DFT results

Compound; Space group; Method; Result
Li7 Mn5 O12; P2/m; PBEsol; "conventional cell volume 194.2 Å³; number of formula units Z 1; volume per atom 8.091 Å³"
B1 Co1 Sc1; Pnma; r2SCAN; unit cell volume (12 atoms) 143.3 Å³
Cs2 S6 Ta1 V1; Fm-3m; PET-OMAD-S (machine-learned potential); "cell volume V 865.9 Å³; number of atoms in the cell 40"
Au5 Mg1 Sr1; I-4m2; PBEsol; "unit-cell volume 274.5 Å³; number of formula units Z 2"
As1 In6 P2 Sb3; P31m; RPBE+D3; volume of the unit cell (12 atoms) 378.3 Å³
Ga16 Hf6 Rh7; Fm-3m; r2SCAN; "cell volume V 1837 Å³; number of formula units Z 4"
Al1 As5 Ga3 In1; R3m; GFN1-xTB (tight binding); "cell volume (hexagonal axes) 713.9 Å³; number of atoms in the cell 30"
beta-MgAgSb; -; r2SCAN; "unit cell volume 133.2 Å³; number of atoms in the cell 6; volume per atom 22.20 Å³"
K3Tl(TeO3)2; P-3; r2SCAN; "cell volume 245.5 Å³; number of formula units Z 1"
S1 Sc1; P63/mmc; HSE06; cell volume (Z = 2) 71.27 Å³
Al1 Ni6 V1; Fm-3m; r2SCAN; unit cell volume (32 atoms) 347.8 Å³
Sc2Pd2Ga; Immm; r2SCAN; "cell volume 180.8 Å³; number of formula units Z 2"